{"compound": "Sn3Te2Br2", "space_group": "R-3m, #166", "method": "r²SCAN+rVV10", "magnetic moment [μB per formula unit]": 0.00}
{"compound": "MgFeIn4O8", "space_group": "P222_1, #17", "method": "r²SCAN+U", "remark": "the magnetic order is undecided", "magnetic moment [μB/formula unit]": 0.00}
{"compound": "CuScTe2", "space_group": "P63mc", "method": "HSE", "total magnetic moment per formula unit [μB]": 0.00}
{"compound": "Na2SrSnI6", "space_group": "P2_1/m, #11", "method": "r²SCAN", "net magnetic moment [μB per formula unit]": 0.00}